Compound, Symmetry, Method, Cell volume V (24 atoms) [Å³]
BiSe₂, No. 12, vdW-DF-cx, 643.9